Task: estimate the derived from DFT (r2SCAN) result for K5Ag8TbF32 in P422 (start: r²SCAN) (remark: 4f levels left out).
Answer: energy gap E_g of the r²SCAN calculation used as input to G₀W₀ 2.17 eV

Q: What does derived from DFT (r2SCAN) give for Ag4TeSe2 in C2/m?
A: The energy gap E_g of the r²SCAN calculation used as input to G₀W₀ is 0.10 eV.